orthorhombic ordered Hf$_{0.5}$Ti$_{0.5}$S (space group No. 44); PBEsol+DMFT; electronic specific heat coefficient 0.602 mJ/(mol K²)
Zr2RuSi2 (space group Immm); PBEsol+DMFT; electronic specific heat coefficient 6.730 mJ/(mol K²)
Co4Ag3 (space group R-3m), on the lattice of Co4Cu3; PBEsol+DMFT; electronic specific heat coefficient 49.560 mJ/(mol K²)
VHf2Se2S4 (space group C2/m); PBEsol+DMFT; electronic specific heat coefficient 43.434 mJ/(mol K²)
NiCu, (001) film, about 12 Å thick; PBEsol+DMFT; electronic specific heat coefficient 32.00 mJ/(mol K²)
cubic TiTaMnPt (space group No. 216); PBEsol+DMFT; electronic specific heat coefficient 15.432 mJ/(mol K²)
MoPd5Ag2 (space group I4/mmm); PBEsol+DMFT; electronic specific heat coefficient 24.000 mJ/(mol K²)
TiAl2 (space group P6222); PBEsol+DMFT; electronic specific heat coefficient 10.497 mJ/(mol K²)
orthorhombic TiAl$_2$Si (space group No. 63); PBEsol+DMFT; electronic specific heat coefficient 3.592 mJ/(mol K²)
tetragonal Ru$_2$CoPt$_4$Cu (space group No. 123), -1% biaxial strain in the (001) plane; PBEsol+DMFT; electronic specific heat coefficient 79.224 mJ/(mol K²)
La4RuIr (space group Cmmm); PBEsol+DMFT; electronic specific heat coefficient 8.976 mJ/(mol K²)
trigonal Ba$_2$NiZn$_3$Si$_2$ (space group No. 156); PBEsol+DMFT; electronic specific heat coefficient 8.112 mJ/(mol K²)